First-principles data

magnesium telluride in No. 216 was studied in TM, where its unit cell volume equals 265.0 Å³, its number of atoms in the cell equals 8 and its volume per atom equals 33.13 Å³.

Within MACE-MPA-0 (machine-learned potential), SnSiSe4 in C2 is found to have a conventional cell volume (24 atoms) of 796.4 Å³.

Within r2SCAN meta-GGA, Ca₅Pt₃ in No. 140 is found to have a unit cell volume (32 atoms) of 774.7 Å³.

YVSe₄ in No. 88 was studied in r2SCAN meta-GGA, where its unit cell volume (Z = 4) equals 604.3 Å³.

Ag7S2ClF2 in Imm2 was studied in r2SCAN meta-GGA, where its unit cell volume equals 432.7 Å³, its number of formula units Z equals 2 and its volume per atom equals 18.03 Å³.

TaAu2Cu in P4/mmm was studied in mBEEF, where its unit cell volume equals 61.73 Å³ and its number of formula units Z equals 1.

Na2Ti6O13 in C2/m was studied in DFT (PBE), where its volume of the unit cell equals 524.6 Å³ and its number of atoms in the cell equals 42.

Mg3CdSe4 in R-3m was studied in DFT (PBEsol), where its unit cell volume (hexagonal axes, 24 atoms) equals 499.4 Å³.

Within rev-vdW-DF2, SnPt₃Se₈ in No. 164 is found to have a conventional cell volume (Z = 1) of 263.9 Å³ and a volume per atom of 21.99 Å³.

Within DFT-LDA, C₁₈H₈N₄O₂ in No. 12 is found to have a volume of the conventional unit cell of 573.4 Å³, a number of atoms in the cell of 64 and a volume per atom of 8.960 Å³.

Sr2Ca2Mg2AsP3 in Cm was studied in DFT (PBEsol), where its unit cell volume equals 490.3 Å³ and its number of atoms in the cell equals 20.

Au₃Sb₂F₁₈ in No. 14 was studied in r2SCAN+rVV10, where its unit-cell volume (46 atoms) equals 640.3 Å³ and its volume per atom equals 13.92 Å³.

Within r2SCAN meta-GGA, strontium diazenide in No. 139 is found to have a unit cell volume (Z = 2) of 92.52 Å³ and a volume per atom of 15.42 Å³.

Sb6C5O5 in Cm was studied in DFT-LDA, where its unit cell volume equals 448.0 Å³ and its number of formula units Z equals 2.

La₁₈Mn₈AgSb₃₆ in No. 5 was studied in r2SCAN meta-GGA, where its cell volume V equals 3722 Å³, its number of formula units Z equals 2 and its volume per atom equals 29.54 Å³.

Within r2SCAN meta-GGA, Ca₇Tl₃N₂ in No. 65 is found to have a unit cell volume (24 atoms) of 587.8 Å³.

Within DFT (PBEsol), K₄H₂O₂BrCl in No. 6 is found to have a cell volume of 214.9 Å³ and a number of atoms in the cell of 10.

CsSnSb in No. 186 was studied in r2SCAN+rVV10, where its conventional cell volume (Z = 2) equals 244.3 Å³.

Na₆ZnSn₂ in No. 12 was studied in PET-OMat-S (machine-learned potential), where its unit cell volume (Z = 2) equals 521.8 Å³.

Within r2SCAN+rVV10, HgBiSb in No. 156 is found to have a unit cell volume of 90.99 Å³ and a number of formula units Z of 1.

bcc strontium was studied in PET-MAD-S 1.6 (machine-learned potential), where its cell volume V equals 111.5 Å³ and its number of atoms in the cell equals 2.

Within DFT (PBE), Rb2WSe4 in C2/m is found to have a volume of the conventional unit cell of 1155 Å³ and a number of atoms in the cell of 28.

Sr2TiSnO6 in I4/m was studied in r2SCAN meta-GGA, where its cell volume (Z = 2) equals 251.5 Å³.

Gd3ZrO in P-4m2 was studied in HSE12s, where its unit cell volume equals 120.5 Å³ and its number of formula units Z equals 1.